First-principles data

- cubic RhBaNaH6 [F-43m, No. 216]: r2SCAN meta-GGA E_hull 0.0 meV/atom, E_coh per atom 3.07 eV per atom, density 3.81 g/cm3
- orthorhombic La2SrH8 [Immm, No. 71]: r2SCAN meta-GGA E_hull 0.0 meV/atom, E_coh per atom 3.26 eV per atom, density 4.60 g/cm3
- trigonal Rb3YAs2O8 [P-3m1, No. 164]: r2SCAN meta-GGA E_hull 7 meV/atom, E_coh per atom 4.70 eV per atom, density 4.28 g/cm3
- monoclinic MnCuCl6 [C2/m, No. 12]: r2SCAN+U+rVV10 E_hull 68 meV/atom, density 2.97 g/cm3
- rhombohedral Cs2PbS2O8 [R-3m, No. 166]: r2SCAN meta-GGA E_hull 11 meV/atom, E_coh per atom 4.35 eV per atom, density 5.05 g/cm3, SOC-corrected formation energy -1.793 eV per atom
- rhombohedral Ta3LaSr3O12 [R3m, No. 160]: r2SCAN meta-GGA E_hull 33 meV/atom, E_coh per atom 6.90 eV per atom, density 7.57 g/cm3, SOC-corrected formation energy -3.356 eV per atom
- monoclinic LaCaSrSbO6 [Pc, No. 7]: r2SCAN meta-GGA E_hull 0.0 meV/atom, E_coh per atom 5.66 eV per atom, density 5.70 g/cm3, SOC-corrected formation energy -2.916 eV per atom
- trigonal AlP3O9 [P-3c1, No. 165]: r2SCAN meta-GGA E_hull 5 meV/atom, E_coh per atom 5.57 eV per atom, density 2.73 g/cm3 [experiment: AlP3O9 (phase not stated): density 2.78 g/cm³ (298 K)]
- orthorhombic Ga2SrSe2S2 [Cccm, No. 66]: r2SCAN+rVV10 E_hull 15 meV/atom, E_coh per atom 4.09 eV per atom, density 4.26 g/cm3
- Fe2SeS [P4mm]: r2SCAN+rVV10 E_hull 0.0 meV/atom, E_coh per atom 4.36 eV per atom, density 4.71 g/cm3
- triclinic V2Y2O7 [P-1, No. 2]: r2SCAN+U E_hull 79 meV/atom, density 4.07 g/cm3
- orthorhombic SnLiK2Cl5 [Cmc21, No. 36]: r2SCAN+rVV10 E_hull 77 meV/atom, E_coh per atom 3.33 eV per atom, density 2.58 g/cm3, SOC-corrected formation energy -1.830 eV per atom
- C16H16O5 [P21]: r2SCAN+rVV10 E_hull 195 meV/atom, E_coh per atom 5.02 eV per atom, density 1.48 g/cm3
- cubic CrLiO2 [Fd-3m, No. 227]: r2SCAN+U E_hull 0.0 meV/atom, density 4.34 g/cm3
- Na2Ag3F8 [P-1]: r2SCAN meta-GGA E_hull 57 meV/atom, E_coh per atom 3.15 eV per atom, density 4.35 g/cm3
- InNbO4 [Cmcm]: r2SCAN meta-GGA E_hull 137 meV/atom, E_coh per atom 5.74 eV per atom, density 5.09 g/cm3
- cubic Ba3AsCl3 [Pm-3m, No. 221]: r2SCAN+rVV10 E_hull 66 meV/atom, E_coh per atom 4.35 eV per atom, density 3.73 g/cm3
- monoclinic MoZrO5 [C2/c, No. 15]: r2SCAN meta-GGA E_hull 88 meV/atom, E_coh per atom 6.35 eV per atom, density 3.84 g/cm3
- trigonal MnZnMgF6 [P-31c, No. 163]: r2SCAN+U E_hull 19 meV/atom, density 4.07 g/cm3
- Ca3SbP [Cm]: r2SCAN+rVV10 E_hull 60 meV/atom, E_coh per atom 3.82 eV per atom, density 2.92 g/cm3, SOC-corrected formation energy -1.228 eV per atom
- rhombohedral MgAs2Te4 [R-3m, No. 166]: r2SCAN+rVV10 E_hull 55 meV/atom, E_coh per atom 2.82 eV per atom, density 5.82 g/cm3, SOC-corrected formation energy -0.250 eV per atom
- orthorhombic Sr3SiP4 [Pnma, No. 62]: r2SCAN meta-GGA E_hull 60 meV/atom, E_coh per atom 3.98 eV per atom, density 3.50 g/cm3
- Sb2O2(SO4) [P21212]: r2SCAN+rVV10 E_hull 0.0 meV/atom, E_coh per atom 4.34 eV per atom, density 4.60 g/cm3, SOC-corrected formation energy -1.467 eV per atom [experiment: Sb2O2(SO4) (phase not stated): density 4.89 g/cm³ (298 K)]
- Gd3AmZr4O14 [R-3m]: r2SCAN meta-GGA E_hull 15 meV/atom, E_coh per atom 7.19 eV per atom, density 7.28 g/cm3, SOC-corrected formation energy -3.700 eV per atom